Calculated properties

crystal	space group	theory	result
CrBr2	P-1	SevenNet-l3i5+D3(BJ) (machine-learned potential)	unit-cell volume 78.00 Å³; number of formula units Z 1
YSc2GaN4	Cm	PBEsol	unit cell volume (Z = 4) 369.6 Å³
half-Heusler ScNiSb	-	PBEsol	conventional cell volume (12 atoms) 220.0 Å³; volume per atom 18.33 Å³
hexagonal ReB2	P63/mmc	LAK	volume of the conventional unit cell 55.27 Å³; number of formula units Z 2
LiCaHgAl	F-43m	PBEsol	cell volume (16 atoms) 312.5 Å³; volume per atom 19.53 Å³
AgSc6S4	Cmcm	r2SCAN	conventional cell volume 838.2 Å³; number of formula units Z 4; volume per atom 19.05 Å³
CaCuGe	Pnma	r2SCAN	volume of the conventional unit cell (Z = 12) 684.0 Å³
Fe2(OH)3Cl	Pm	r2SCAN+rVV10	unit cell volume (Z = 1) 97.02 Å³
delafossite AgLuO2	-	HSE06	unit cell volume (hexagonal axes, Z = 3) 189.8 Å³
TaTiPtAl3	P-6m2	r2SCAN	volume of the conventional unit cell 185.5 Å³; number of formula units Z 2
GaAlN2	P3m1	PBEsol	conventional cell volume 43.68 Å³; number of formula units Z 1
GaSb-I	-	PBEsol	unit cell volume 228.3 Å³; number of formula units Z 4
Sc3S2	R-3m	BEEF-vdW	unit cell volume (hexagonal axes, 15 atoms) 296.0 Å³; volume per atom 19.73 Å³
Pb3MgS4	Pmm2	r2SCAN	unit-cell volume (8 atoms) 202.9 Å³; volume per atom 25.36 Å³
SrI2	R-3m	rev-vdW-DF2	volume of the conventional unit cell (hexagonal axes) 407.4 Å³; number of formula units Z 3
La2MnTiO6	Fm-3m	LDA	volume of the conventional unit cell (40 atoms) 441.3 Å³
C6H4F4Br2As2	P-1	r2SCAN+D3(BJ)	cell volume V (18 atoms) 289.2 Å³
Sc8CAs3Se3	R-3m	r2SCAN	cell volume (hexagonal axes) 940.1 Å³; number of formula units Z 3; volume per atom 20.89 Å³
K2Ta2SeS3	P3m1	r2SCAN+rVV10+SOC	conventional cell volume (8 atoms) 162.1 Å³
B4O3N2	P31m	r2SCAN	volume of the unit cell (27 atoms) 269.7 Å³
NbSi2C3	P63mc	LDA	cell volume V (Z = 2) 135.8 Å³
RhNiCu4	P4/mmm	HSE06	cell volume V (6 atoms) 71.95 Å³
BiNbO4	C2	r2SCAN	unit-cell volume 185.5 Å³; number of formula units Z 2
In5As4Sb	R3m	PBEsol	volume of the unit cell (hexagonal axes) 883.2 Å³; number of atoms in the cell 30